Calculated properties

Compound & Symmetry & Functional & Result \\
\hline
monoclinic RhLa$_3$C$_4$ & C2/m, monoclinic & r2SCAN & principal EFG component V$_{zz}$ at the Rh site -19.8 ×10²¹ V/m²; quadrupole asymmetry parameter for rhodium 0.24 \\
monoclinic AgPd$_2$ & C2/m, monoclinic & r2SCAN & principal EFG component V$_{zz}$ at the Ag site -1.54 ×10²¹ V/m²; quadrupole asymmetry parameter for silver 0.60 \\
orthorhombic TaAuRb$_2$Te$_4$ & Fddd, orthorhombic & r2SCAN+rVV10 & principal EFG component V$_{zz}$ at the Rb site -2.09 ×10²¹ V/m²; quadrupole asymmetry parameter for rubidium 0.43; Rb NQCC (absolute value) 6.76 MHz; maximum rubidium nuclear quadrupole resonance (NQR) frequency 3.48 MHz; principal EFG component V$_{zz}$ at the Ta site -5.90 ×10²¹ V/m²; quadrupole asymmetry parameter for tantalum 0.83 \\
Lu2Au2In & P4/mbm & r2SCAN & principal EFG component V$_{zz}$ at the Lu site 15.0 ×10²¹ V/m²; quadrupole asymmetry parameter for lutetium 0.72; Lu NQCC (absolute value) 1263 MHz; maximum lutetium nuclear quadrupole resonance (NQR) frequency 256 MHz; principal EFG component V$_{zz}$ at the In site 7.20 ×10²¹ V/m²; quadrupole asymmetry parameter for indium 0.00 \\
Ca2YGa8 & Immm & r2SCAN & principal EFG component V$_{zz}$ at the Ca site -0.40 ×10²¹ V/m²; quadrupole asymmetry parameter for calcium 0.64; Ca NQCC (absolute value) 0.390 MHz; maximum calcium nuclear quadrupole resonance (NQR) frequency 0.080 MHz; principal EFG component V$_{zz}$ at the Y site 1.85 ×10²¹ V/m²; quadrupole asymmetry parameter for yttrium 0.24 \\
trigonal CuSb$_2$ & P$\bar{3}$m1, trigonal & r2SCAN+rVV10 & principal EFG component V$_{zz}$ at the Cu site 0.78 ×10²¹ V/m²; quadrupole asymmetry parameter for copper 0.00; Cu NQCC (absolute value) 4.14 MHz; maximum copper nuclear quadrupole resonance (NQR) frequency 2.07 MHz; principal EFG component V$_{zz}$ at the Sb site 11.6 ×10²¹ V/m²; quadrupole asymmetry parameter for antimony 0.00 \\
monoclinic V$_3$OF$_5$ & C2/m, monoclinic & r2SCAN+U & principal EFG component V$_{zz}$ at the O site 2.69 ×10²¹ V/m²; quadrupole asymmetry parameter for oxygen 0.18; O NQCC (absolute value) 1.67 MHz; maximum oxygen nuclear quadrupole resonance (NQR) frequency 0.497 MHz \\
Rb2CaHf3O8 & R3m & r2SCAN & principal EFG component V$_{zz}$ at the Ca site 5.14 ×10²¹ V/m²; quadrupole asymmetry parameter for calcium 0.00; Ca NQCC (absolute value) 5.07 MHz; maximum calcium nuclear quadrupole resonance (NQR) frequency 1.09 MHz; principal EFG component V$_{zz}$ at the Hf site 33.3 ×10²¹ V/m²; quadrupole asymmetry parameter for hafnium 0.21 \\